First-principles data

Crystal & Symmetry & Case & Theory & Remark & max. power factor/τ (T = 300 K) [×10¹⁰ W/(m K² s)] & max. power factor/τ (T = 600 K) [×10¹⁰ W/(m K² s)] & max. power factor/τ (T = 900 K) [×10¹⁰ W/(m K² s)] \\
\hline
Cs$_{2}$SiF$_{6}$ & No. 225 & holes & r2SCAN+SOC & The holes are so heavy that they may hop rather than move in bands, which the calculation assumes & 0.93 & 0.55 & 0.42 \\